Computed values

Task: estimate the PBE0 result for a defect pair of Sn substituting for Zn and Si substituting for Zn (Sn(Zn)–Si(Zn)) in wurtzite zinc(II) oxide in P63mc (remark: Si_Zn–Sn_Zn(+4) may not be converged).
Answer: (+4/+2) transition level above the valence band 1.85 eV

Task: estimate the HSE06 result for Li substituting for Zn (Li(Zn)) in α-zinc pyrovanadate.
Answer: (+1/-1) transition level above the valence band 0.75 eV and (+1/-1) transition level below the conduction band 3.28 eV

Task: estimate the r2SCAN with HSE06 band edges result for a Mg vacancy (V(Mg)) in cubic Mg3P2 (trimagnesium diphosphide) in Ia-3 (remark: further charges may be stable).
Answer: (+4/+3) transition level above the valence band 0.49 eV, (+4/+3) transition level below the conduction band 1.75 eV, (-1/-2) double acceptor level above the valence band 1.06 eV and (-1/-2) double acceptor level below the conduction band 1.19 eV

Q: What does r2SCAN with HSE06 band edges give for the Li self-interstitial (Li(i)) in gamma-lithium metaborate?
A: The (+1/0) donor level above the valence band is 9.08 eV and the (+1/0) donor level below the conduction band is 0.13 eV.

Task: estimate the HSE06 result for a Zr-on-Sr antisite (Zr(Sr)) in NASICON-type SrZr4(PO4)6.
Answer: (+2/+1) double donor level above the valence band 3.34 eV, (+2/+1) double donor level below the conduction band 3.07 eV, (+1/0) donor level above the valence band 4.35 eV, (+1/0) donor level below the conduction band 2.06 eV, (0/-1) acceptor level above the valence band 6.03 eV and (0/-1) acceptor level below the conduction band 0.38 eV

Q: What does PBE0 give for a defect pair of Ti substituting for Hf and Sc substituting for Hf (Ti(Hf)–Sc(Hf)) in ferroelectric orthorhombic hafnium dioxide?
A: The (0/-1) acceptor level above the valence band is 1.11 eV, the (-1/-2) double acceptor level above the valence band is 4.34 eV and the (-2/-3) triple acceptor level above the valence band is 5.83 eV.

Q: What does r2SCAN with HSE06 band edges give for the O self-interstitial (O(i)) in orthorhombic Sr2SnO4 (distrontium stannate) in Cmce (remark: further charges may be stable)?
A: The (+1/0) donor level above the valence band is 1.02 eV, the (+1/0) donor level below the conduction band is 3.59 eV, the (0/-2) transition level above the valence band is 2.91 eV and the (0/-2) transition level below the conduction band is 1.70 eV.

Q: What does HSE06 give for Sb on Sn's site in SrCaSn in Pnma?
A: The (+1/0) donor level above the valence band is 0.67 eV and the (+1/0) donor level below the conduction band is 0.00 eV.

Q: What does HSE06 give for interstitial S in KBi2CuS4 in Cmc21 (remark: further charges may be stable)?
A: The (0/-2) transition level above the valence band is 1.32 eV and the (0/-2) transition level below the conduction band is 0.18 eV.

Task: estimate the r2SCAN+rVV10 with HSE06 band edges result for I substituting for Te (I(Te)) in trigonal Na14Mg2Te9 in P-3 (on the 1a site, fractional coordinates 0, 0, 0).
Answer: (+1/0) donor level above the valence band 2.95 eV and (+1/0) donor level below the conduction band 0.08 eV

Q: What does HSE06 give for a Rb-on-Ba antisite (Rb(Ba)) in monoclinic RbBaScSi3O9 in P21/c (remark: further charges may be stable)?
A: The (0/-1) acceptor level above the valence band is 0.75 eV and the (0/-1) acceptor level below the conduction band is 5.75 eV.

Q: What does r2SCAN with HSE06 band edges give for F substituting for O (F(O)) in orthorhombic Lu2ZrO5 in Cmcm (Wyckoff site 8f, x = 0, y = 0.05, z = 0.62)?
A: The (+1/0) donor level above the valence band is 4.80 eV and the (+1/0) donor level below the conduction band is 1.00 eV.